Calculations on SrCoF4 (Ama2) with r2SCAN+U yield an electric field gradient (EFG) Vzz at strontium nuclei of 8.65 ×10²¹ V/m², an asymmetry parameter of the electric field gradient at Sr of 0.60, a Sr quadrupolar coupling magnitude of 63.8 MHz, a highest nuclear quadrupole resonance frequency of strontium of 10.3 MHz, an electric field gradient (EFG) Vzz at cobalt nuclei of 10.2 ×10²¹ V/m² and an asymmetry parameter of the electric field gradient at Co of 0.15.